DFT results

When AgAuS3 (P21/c, No. 14) is calculated with r2SCAN, the energy above hull is 96 meV/atom, the cohesive energy is 3.03 eV/atom, the density is 5.90 g/cm³ and the formation energy with spin-orbit coupling is 0.004 eV/atom.

We ran r²SCAN+rVV10 on R3m NiS(11-20) on R-3m CuAlO2(01-12) and found that its shortest distance across is 2.27 Å and its interface dipole is 0.555 eV.